Calculated properties

We ran r2SCAN on orthorhombic CoGa$_2$La (Cmcm, #63) and found that its La-5d N(E$_F$) per eV per La atom is 0.62, its La-4f N(E$_F$) per eV per La atom is 0.068, its Co-3d N(E$_F$) per eV per Co atom is 0.74, its Ga-4s N(E$_F$) per eV per Ga atom is 0.046 and its Ga-4p N(E$_F$) per eV per Ga atom is 0.32.
We ran r2SCAN on cubic CoRhSnZr (F$\bar{4}$3m, #216) and found that its Zr-4d N(E$_F$) per eV per Zr atom is 0.28, its Co-3d N(E$_F$) per eV per Co atom is 0.087, its Rh-4d N(E$_F$) per eV per Rh atom is 0.13, its Sn-5s N(E$_F$) per eV per Sn atom is 0.005 and its Sn-5p N(E$_F$) per eV per Sn atom is 0.079.
When monoclinic Al$_2$Ca$_3$Si$_4$ (C2/m, #12) is calculated with r2SCAN, the Ca-3d N(E$_F$) per eV per Ca atom is 0.066, the Al-3p N(E$_F$) per eV per Al atom is 0.010 and the Si-3p N(E$_F$) per eV per Si atom is 0.060.
When rhombohedral Ba$_6$N$_6$OOs$_2$ (R$\bar{3}$, #148) is calculated with r2SCAN, the Ba-5d N(E$_F$) per eV per Ba atom is 0.092, the Os-5d N(E$_F$) per eV per Os atom is 0.75, the O-2p N(E$_F$) per eV per O atom is 0.014 and the N-2p N(E$_F$) per eV per N atom is 0.27.
When tetragonal AgF$_2$MnSe (P4/mmm, #123) is calculated with r2SCAN, the Ag-4d N(E$_F$) per eV per Ag atom is 0.12, the Mn-3d N(E$_F$) per eV per Mn atom is 0.34, the Se-4p N(E$_F$) per eV per Se atom is 0.50 and the F-2p N(E$_F$) per eV per F atom is 0.061.
When Pd8GaTe2 (C2/m) is calculated with r2SCAN, the Pd-4d N(E$_F$) per eV per Pd atom is 0.28, the Ga-4s N(E$_F$) per eV per Ga atom is 0.072, the Ga-4p N(E$_F$) per eV per Ga atom is 0.28, the Te-5s N(E$_F$) per eV per Te atom is 0.050 and the Te-5p N(E$_F$) per eV per Te atom is 0.49.
We ran r2SCAN on cubic Al$_4$Co$_{25}$ (I$\bar{4}$3m, #217) and found that its Co-3d N(E$_F$) per eV per Co atom is 0.94 and its Al-3p N(E$_F$) per eV per Al atom is 0.31.
We ran r2SCAN on monoclinic CSc$_2$Si$_2$W$_2$ (C2/m, #12) and found that its Sc-3d N(E$_F$) per eV per Sc atom is 0.28, its W-5d N(E$_F$) per eV per W atom is 0.34, its Si-3p N(E$_F$) per eV per Si atom is 0.060 and its C-2p N(E$_F$) per eV per C atom is 0.046.
When YZr3Zn8 (P3m1) is calculated with r2SCAN, the Y-4d N(E$_F$) per eV per Y atom is 0.99, the Zr-4d N(E$_F$) per eV per Zr atom is 1.09 and the Zn-3d N(E$_F$) per eV per Zn atom is 0.014.
When cubic FeGeNiRu (F$\bar{4}$3m, #216) is calculated with r2SCAN, the Fe-3d N(E$_F$) per eV per Fe atom is 1.31, the Ni-3d N(E$_F$) per eV per Ni atom is 1.58, the Ru-4d N(E$_F$) per eV per Ru atom is 1.23, the Ge-4s N(E$_F$) per eV per Ge atom is 0.032 and the Ge-4p N(E$_F$) per eV per Ge atom is 0.36.
When orthorhombic Na$_2$O$_7$Os$_2$ (Imma, #74) is calculated with r2SCAN, the Os-5d N(E$_F$) per eV per Os atom is 0.59 and the O-2p N(E$_F$) per eV per O atom is 0.16.
We ran r2SCAN on Zr2ZnIn5 (Pbam) and found that its Zr-4d N(E$_F$) per eV per Zr atom is 0.53, its Zn-3d N(E$_F$) per eV per Zn atom is 0.007, its In-5s N(E$_F$) per eV per In atom is 0.096 and its In-5p N(E$_F$) per eV per In atom is 0.17.
When monoclinic Au$_2$Mn$_2$Pd$_2$Pt (C2/m, #12) is calculated with r2SCAN, the Mn-3d N(E$_F$) per eV per Mn atom is 0.18, the Pd-4d N(E$_F$) per eV per Pd atom is 0.24, the Pt-5d N(E$_F$) per eV per Pt atom is 0.30 and the Au-5d N(E$_F$) per eV per Au atom is 0.094.
When monoclinic CuGaGe$_{13}$Si$_{17}$ (Pm, #6) is calculated with r2SCAN, the Cu-3d N(E$_F$) per eV per Cu atom is 0.17, the Ga-4s N(E$_F$) per eV per Ga atom is 0.024, the Ga-4p N(E$_F$) per eV per Ga atom is 0.24, the Ge-4s N(E$_F$) per eV per Ge atom is 0.004, the Ge-4p N(E$_F$) per eV per Ge atom is 0.066 and the Si-3p N(E$_F$) per eV per Si atom is 0.097.
When CeAc3N4 (Pmn21) is calculated with r2SCAN, the Ce-5d N(E$_F$) per eV per Ce atom is 0.045, the Ce-4f N(E$_F$) per eV per Ce atom is 2.43, the Ac-6d N(E$_F$) per eV per Ac atom is 0.091, the Ac-5f N(E$_F$) per eV per Ac atom is 0.017 and the N-2p N(E$_F$) per eV per N atom is 0.015.
When monoclinic IrSn$_3$Sr$_3$ (C2/m, #12) is calculated with r2SCAN, the Sr-4d N(E$_F$) per eV per Sr atom is 0.40, the Ir-5d N(E$_F$) per eV per Ir atom is 0.70, the Sn-5s N(E$_F$) per eV per Sn atom is 0.028 and the Sn-5p N(E$_F$) per eV per Sn atom is 0.45.
We ran r2SCAN+rVV10 on monoclinic Ba$_6$FS$_5$ (C2/m, #12) and found that its Ba-5d N(E$_F$) per eV per Ba atom is 0.42, its S-3p N(E$_F$) per eV per S atom is 0.019 and its F-2p N(E$_F$) per eV per F atom is 0.009.
When trigonal AgAuGe$_2$La$_2$ (P3m1, #156) is calculated with r2SCAN, the La-5d N(E$_F$) per eV per La atom is 0.23, the La-4f N(E$_F$) per eV per La atom is 0.015, the Ag-4d N(E$_F$) per eV per Ag atom is 0.015, the Au-5d N(E$_F$) per eV per Au atom is 0.013, the Ge-4s N(E$_F$) per eV per Ge atom is 0.002 and the Ge-4p N(E$_F$) per eV per Ge atom is 0.043.
When Mg7Zn2Al2 (C2/m) is calculated with r2SCAN, the Zn-3d N(E$_F$) per eV per Zn atom is 0.009 and the Al-3p N(E$_F$) per eV per Al atom is 0.44.
We ran r2SCAN+rVV10 on orthorhombic Br$_6$CdCs$_3$ (Cmc2$_1$, #36) and found that its Cd-4d N(E$_F$) per eV per Cd atom is 0.00 and its Br-4p N(E$_F$) per eV per Br atom is 0.073.
We ran r2SCAN on V3NiGa4 (Pmn21) and found that its V-3d N(E$_F$) per eV per V atom is 0.65, its Ni-3d N(E$_F$) per eV per Ni atom is 0.43, its Ga-4s N(E$_F$) per eV per Ga atom is 0.016 and its Ga-4p N(E$_F$) per eV per Ga atom is 0.13.
When orthorhombic Au$_3$LaSn (Cmcm, #63) is calculated with r2SCAN, the La-5d N(E$_F$) per eV per La atom is 0.64, the La-4f N(E$_F$) per eV per La atom is 0.10, the Au-5d N(E$_F$) per eV per Au atom is 0.066, the Sn-5s N(E$_F$) per eV per Sn atom is 0.078 and the Sn-5p N(E$_F$) per eV per Sn atom is 0.60.
We ran r2SCAN on AgAuZn14 (Amm2) and found that its Ag-4d N(E$_F$) per eV per Ag atom is 0.033, its Au-5d N(E$_F$) per eV per Au atom is 0.046 and its Zn-3d N(E$_F$) per eV per Zn atom is 0.005.
We ran r2SCAN on trigonal AlO$_8$P$_2$Sr (P$\bar{3}$m1, #164) and found that its Sr-4d N(E$_F$) per eV per Sr atom is 0.034, its Al-3p N(E$_F$) per eV per Al atom is 0.003, its P-3p N(E$_F$) per eV per P atom is 0.005 and its O-2p N(E$_F$) per eV per O atom is 0.47.
We ran r2SCAN on LaPt2Al2 (I4/mmm) and found that its La-5d N(E$_F$) per eV per La atom is 0.83, its La-4f N(E$_F$) per eV per La atom is 0.13, its Pt-5d N(E$_F$) per eV per Pt atom is 0.26 and its Al-3p N(E$_F$) per eV per Al atom is 0.57.
When hexagonal HfP$_3$Rh$_6$Si (P$\bar{6}$, #174) is calculated with r2SCAN, the Hf-5d N(E$_F$) per eV per Hf atom is 0.39, the Rh-4d N(E$_F$) per eV per Rh atom is 0.36, the Si-3p N(E$_F$) per eV per Si atom is 0.18 and the P-3p N(E$_F$) per eV per P atom is 0.12.
We ran r2SCAN on Sc4RuCu2Al (R-3m) and found that its Sc-3d N(E$_F$) per eV per Sc atom is 0.68, its Ru-4d N(E$_F$) per eV per Ru atom is 0.25, its Cu-3d N(E$_F$) per eV per Cu atom is 0.13 and its Al-3p N(E$_F$) per eV per Al atom is 0.24.
We ran r2SCAN on Sc3RuAu2 (P4/mmm) and found that its Sc-3d N(E$_F$) per eV per Sc atom is 0.57, its Ru-4d N(E$_F$) per eV per Ru atom is 0.27 and its Au-5d N(E$_F$) per eV per Au atom is 0.093.
We ran r2SCAN on orthorhombic Pd$_4$Te (Fdd2, #43) and found that its Pd-4d N(E$_F$) per eV per Pd atom is 0.54, its Te-5s N(E$_F$) per eV per Te atom is 0.087 and its Te-5p N(E$_F$) per eV per Te atom is 0.63.
We ran r2SCAN+rVV10 on monoclinic FeN$_2$Se$_2$ (C2/m, #12) and found that its Fe-3d N(E$_F$) per eV per Fe atom is 0.34, its N-2p N(E$_F$) per eV per N atom is 0.00 and its Se-4p N(E$_F$) per eV per Se atom is 0.20.
When orthorhombic La$_2$NSn (Cccm, #66) is calculated with r2SCAN+rVV10, the La-5d N(E$_F$) per eV per La atom is 0.36, the La-4f N(E$_F$) per eV per La atom is 0.039, the Sn-5s N(E$_F$) per eV per Sn atom is 0.023, the Sn-5p N(E$_F$) per eV per Sn atom is 0.46 and the N-2p N(E$_F$) per eV per N atom is 0.049.
When trigonal As$_2$CrZr (P$\bar{3}$m1, #164) is calculated with r2SCAN, the Zr-4d N(E$_F$) per eV per Zr atom is 0.67, the Cr-3d N(E$_F$) per eV per Cr atom is 0.46, the As-4s N(E$_F$) per eV per As atom is 0.014 and the As-4p N(E$_F$) per eV per As atom is 0.14.